Simulation summary

Au3Cr (Pm-3m), (001) biaxial strain, ε = -1% by DFT-PBEsol -> atomic volume 16.4 Å³ per atom
VW (Fd-3m) by MS-B86bl -> atomic volume 14.6 Å³ per atom
As2TeSe2 (C2/m) by G0W0 with spin-orbit coupling -> calculated electronic band gap 0.98 eV; vs measured: As2TeSe2 (amorphous): optical gap 1.0 eV (298 K, glass; edge at 15% transmission, 0.178 cm thick (absorption about 8 cm-1), optical transmission)
Ta2AlO6 (P42/mnm), gap: HSE06, wavelength: 589, thickness: 500 by r²SCAN with independent particles and HSE06's gap, at long wavelengths -> static refractive index in the independent-particle approximation 2.412, Δn(ω→0) in the IPA 0.606